1. Pd7Au3 in C2/m: MACE-MPA-0 (machine-learned potential) volume of the conventional unit cell 324.7 Å³, number of atoms in the cell 20
2. PdSrSe in I4_1md: PET-OMat-S (machine-learned potential) unit cell volume 291.3 Å³, number of formula units Z 4
3. ordered Mg0.75Zn0.25S in P-43m: r2SCAN unit cell volume 175.0 Å³, number of atoms in the cell 8
4. MoScO2 in R-3m: PBEsol unit cell volume (hexagonal axes) 148.6 Å³, number of atoms in the cell 12